Simulation summary

Calculations on La$_{12}$Ni$_{5}$Bi (Immm) with r²SCAN yield a main component V$_{zz}$ of the EFG tensor at Bi of -13.8 ×10²¹ V/m², an electric field gradient asymmetry η at the bismuth nucleus of 0.13, a size of the Bi NMR quadrupolar coupling C$_{Q}$ of 141 MHz and a Bi NQR frequency ν$_{NQR}$ (highest line) of 23.5 MHz.
Calculations on Tl$_{4}$CdNb$_{2}$O$_{8}$ (P$\bar{1}$) with an independent-particle absorption spectrum (r²SCAN, shifted to HSE06's gap) yield a computed offset of the absorption edge above E$_{g}$ of 0.14 eV, a birefringence at 589 nm of 0.027 and an index of refraction n for 589 nm light of 2.18.
With r²SCAN+rVV10, we obtain for W$_{6}$B$_{2}$Se$_{6}$S$_{9}$ (P31m) a volume per atom of 19.2 Å^3/atom.
Calculations on LaMg$_{2}$TaN$_{4}$ (I$\bar{4}$2m) with DD-RSH-CAM with spin-orbit coupling yield a computed electronic band gap of 3.92 eV.
Calculations on Ba$_{2}$AgS$_{2}$I$_{2}$ (I4/mmm) with r²SCAN+rVV10 yield a heat of formation of -1.68 eV atom⁻¹.
With r²SCAN+U, we obtain for CaCr$_{2}$(PO$_{4}$)$_{2}$ (P$\bar{1}$) an average Ca Bader charge of 1.68 e, an average Cr Bader charge of 1.52 e, an average P Bader charge of 3.87 e and an average O Bader charge of -1.56 e.
With r²SCAN with HSE06 band edges, we obtain for Sb on Ge's site in CdZnGe2P4 (I-4) (site 2d at 0 0.5 0.75, in the growth that favours it most) a formation energy (charge +1, Fermi level at VBM) of 0.28 eV, a formation energy (charge 0, Fermi level at VBM) of 1.64 eV and a formation energy (charge -1, Fermi level at VBM) of 3.33 eV.
With r²SCAN, we obtain for MgGe(SO$_{4}$)$_{3}$ (R3c) a NLO coefficient d$_{powder}$ of 0.50 pm/V, a largest second-harmonic generation d coefficient for all-parallel polarisations of 0.72 pm/V and a Miller's delta of 0.145 pm/V.
With r²SCAN+rVV10, we obtain for NiS$_{6}$F$_{2}$ (C2/m) (at 300 K) a lattice component of thermal conductivity (κ$_{l}$) of 1.7 W m-1 K-1, a κ$_{lat}$ without phonon-isotope scattering of 1.7 W m-1 K-1, a lattice thermal conductivity of a polycrystal with 100 nm grains of 1.4 W m-1 K-1, a lattice component of thermal diffusivity of 0.87 mm²/s, an isochoric heat capacity per unit volume of 1.90 MJ/(m³ K) and a mode-heat-capacity-weighted average anharmonic linewidth as a percentage of frequency of 4.8.
With r²SCAN+U, we obtain for Mn2(HPO3)F2 (Pnma) a one-dimensional rms displacement of Mn atoms at 0 K of 0.045 Å, a one-dimensional rms displacement of H atoms at 0 K of 0.130 Å, a one-dimensional rms displacement of P atoms at 0 K of 0.045 Å, a one-dimensional rms displacement of O atoms at 0 K of 0.061 Å and a one-dimensional rms displacement of F atoms at 0 K of 0.065 Å.
With HSE06, we obtain for a vacancy of Ge next to interstitial O in zinc-blende SiGe (F-43m) (an ordered alloy) (remark: v_Ge–O_i can rearrange into a lower defect; v_Ge(0) can rearrange into a lower defect) an association energy (Va$_{Ge}^{×}$ + O$_{i}^{×}$ ⇌ (Va$_{Ge}$-O$_{i}$)$^{×}$, positive if bound) of 2.57 eV.
Calculations on BaMg$_{6}$Sn$_{6}$ (Immm) with r²SCAN yield a density of states at the Fermi level with spin-orbit coupling of 0.45 per eV per atom.
Calculations on WNi$_{2}$Cu (P4/mmm) with r²SCAN yield a main component V$_{zz}$ of the EFG tensor at W of 4.53 ×10²¹ V/m², an electric field gradient asymmetry η at the tungsten nucleus of 0.00, a main component V$_{zz}$ of the EFG tensor at Ni of -0.22 ×10²¹ V/m², an electric field gradient asymmetry η at the nickel nucleus of 0.00, a size of the Ni NMR quadrupolar coupling C$_{Q}$ of 0.871 MHz and a Ni NQR frequency ν$_{NQR}$ (highest line) of 0.436 MHz.
With r²SCAN+rVV10, we obtain for KOsH$_{2}$Cl$_{8}$ (P$\bar{1}$) an average K Bader charge of 0.89 e, an average Os Bader charge of 1.73 e, an average H Bader charge of 0.37 e and an average Cl Bader charge of -0.42 e.
With GFN1-xTB (tight binding), we obtain for B3GaN4 (P3m1) a speed of sound (shear waves, polycrystal) of 6.573 km/s and a θ$_{D}$ from the mean sound velocity of 1116 K.
Calculations on BaCr2(P2O7)2 (P-1) with r²SCAN+U yield an energy separation to the next valence band of the same spin of 0.00 eV.